AuBe in Pm-3m was studied in TPSS, where its volume of the unit cell equals 25.67 Å³ and its number of formula units Z equals 1.
MgSnN2 in P-6m2 was studied in GGA-PBEsol, where its volume of the unit cell equals 51.51 Å³, its number of formula units Z equals 1 and its volume per atom equals 12.88 Å³.
Ta2MoSi6 in C222 was studied in TPSS, where its volume of the unit cell (18 atoms) equals 252.5 Å³.
Within PET-MAD-S 1.6 (machine-learned potential), Al2Ga2AsSb3 in Pmm2 is found to have a volume of the unit cell of 220.2 Å³ and a number of atoms in the cell of 8.
Pd2Au3In in Fddd was studied in r²SCAN, where its volume of the unit cell equals 814.6 Å³ and its number of formula units Z equals 8.
Within BEEF-vdW, YPtAu2 in I4/mmm is found to have a volume of the unit cell of 156.9 Å³ and a number of formula units Z of 2.
MnFe2Pt2Co5 in P4mm was studied in PET-OMat-S (machine-learned potential), where its volume of the unit cell (Z = 1) equals 122.6 Å³ and its volume per atom equals 12.26 Å³.
Within PET-OMat-S (machine-learned potential), MnFeCoIn in F-43m is found to have a volume of the unit cell (16 atoms) of 214.6 Å³.